Simulation summary

Nb₂C (niobium hemicarbide) in P3̄m1, trigonal, spin-orbit: if heavy by r2SCAN -> electrical resistivity of a square nanowire 8 nm wide at 300 K (r2SCAN, with any SOC correction) 50.9 μΩ cm
P2 Pd5 in C2/c, monoclinic by r2SCAN -> electrical resistivity of a square nanowire 8 nm wide at 300 K (r2SCAN, with any SOC correction) 100.3 μΩ cm, Drude relaxation time at 300 K (r2SCAN, with any spin-orbit correction) 8.4 fs, phonon-limited resistivity at 77 K from the Ziman formula (r2SCAN, including any spin-orbit correction) 15.67 μΩ cm, unscreened free-carrier plasma energy (r2SCAN meta-GGA, any SOC correction included) 2.77 eV, phonon-limited TCR at 300 K (r2SCAN, including any SOC correction) 0.350 % per K, ρ_max/ρ_min over directions (r2SCAN, SOC-corrected where applicable) 1.35